Simulation summary

We ran r2SCAN on BaAu4 (C2/m, No. 12) and found that its interband ε2 (0.5 eV) is 25, its interband ε2 (0.75 eV) is 38, its interband ε2 (1 eV) is 33, its interband ε2 (1.25 eV) is 22, its interband ε2 (1.5 eV) is 15 and its interband ε2 (2 eV) is 15.

We ran r2SCAN on SrNi6Al12 (R-3m, No. 166) and found that its volume is 15 Å³ per atom.

We ran r2SCAN on UAu2Al2 (P4/nmm, No. 129) and found that its formation energy is -0.5 eV per atom.

We ran r2SCAN with HSE06 band edges on a Na_Si center in Si (in the growth regime where the defect forms most readily) and found that its formation energy with Fermi level at valence band top (charge +1) is 3.58 eV, its formation energy with Fermi level at valence band top (charge -1) is 5.06 eV, its formation energy with Fermi level at valence band top (charge -2) is 6.11 eV and its formation energy with Fermi level at valence band top (charge -3) is 7.92 eV.